Task: estimate the HSE06 result for orthorhombic Fr2OsBrClF4 in Fmm2.
Answer: calculated lowest direct bandgap 2.12 eV

Q: What does HSE06 give for orthorhombic Na2TlIrF8 (sodium thallium iridium fluoride) in Cmmm?
A: The calculated lowest direct bandgap is 1.63 eV, the calculated energy gap including spin-orbit interaction is 1.33 eV and the calculated spin-orbit-corrected direct band-gap energy is 1.37 eV.

Q: What does HSEsol give for orthorhombic Cs2CuNbSe4 (cesium copper niobium selenide) in Fddd?
A: The calculated lowest direct bandgap is 2.93 eV.

Task: estimate the HSE06 result for orthorhombic PbBrCl (lead bromide chloride) in Pnma.
Answer: calculated lowest direct bandgap 4.55 eV, calculated energy gap including spin-orbit interaction 3.70 eV and calculated spin-orbit-corrected direct band-gap energy 3.91 eV

Experiment gives CsMoO3(IO3) (Pna21) a band gap of 3.1 eV (approximate).
Q: What does r2SCAN give for orthorhombic CsMoO3(IO3) (cesium molybdenyl iodate) in Pna2_1?
A: The calculated lowest direct bandgap is 2.86 eV and the calculated energy gap including spin-orbit interaction is 2.86 eV.

Q: What does r2SCAN give for La2NiRhO6 in P21/c?
A: The calculated lowest direct bandgap is 0.28 eV and the calculated energy gap including spin-orbit interaction is 0.16 eV.

Q: What does HSE06 give for cubic Ra2ScNpO6 (radium scandium neptunium oxide) in Fm-3m?
A: The calculated lowest direct bandgap is 2.98 eV.

Task: estimate the HSE06 result for orthorhombic UTiNb2O10 (uranium titanium niobium oxide) in Fddd.
Answer: calculated lowest direct bandgap 4.20 eV, calculated energy gap including spin-orbit interaction 3.95 eV and calculated spin-orbit-corrected direct band-gap energy 3.98 eV